Calculations on rhombohedral Sc3Ir4In [R-3m, #166] with r2SCAN yield a unit-cell volume (hexagonal axes) of 396.7 Å³, a number of formula units Z of 3 and a volume per atom of 16.53 Å³.
With r2SCAN+rVV10, we obtain for TbTmGeI2 [P3m1] a unit-cell volume (5 atoms) of 159.7 Å³.
Calculations on trigonal Ho2O2Se [P-3m1, #164] with HSE06+D3 yield a unit-cell volume (Z = 1) of 81.75 Å³.
Calculations on cubic Ba3Lu2Mg2Zn3O11 [F-43m, #216] with r2SCAN yield a unit-cell volume (Z = 8) of 2431 Å³.
Calculations on rhombohedral CaYPS [R3m, #160] with r2SCAN yield a cell volume V (hexagonal axes) of 280.1 Å³, a number of formula units Z of 3 and a volume per atom of 23.34 Å³.
With r2SCAN, we obtain for rhombohedral K2Na7Ca3O4 [R-3m, #166] a unit cell volume (hexagonal axes) of 1239 Å³ and a number of formula units Z of 3.
Calculations on monoclinic PdPtNi3GeSi3 [Pm, #6] with vdW-DF2 yield a unit cell volume (Z = 1) of 131.7 Å³.
Calculations on hexagonal BaHgO2 [P63/mmc, #194] with r2SCAN+rVV10 yield a unit cell volume of 187.0 Å³ and a number of atoms in the cell of 8.
With r2SCAN+rVV10, we obtain for monoclinic Na6I5Cl [C2/m, #12] a volume of the unit cell of 740.9 Å³ and a number of atoms in the cell of 24.
With r2SCAN, we obtain for orthorhombic PdAsS [Pca21, #29] a unit-cell volume (Z = 4) of 215.2 Å³ and a volume per atom of 17.93 Å³.
With PBE+D3(BJ), we obtain for β-GaSe [P63/mmc] a volume of the unit cell (8 atoms) of 196.4 Å³.
Calculations on orthorhombic KBa2BiO5 [Immm, #71] with PBEsol yield a conventional cell volume of 333.8 Å³ and a number of atoms in the cell of 18.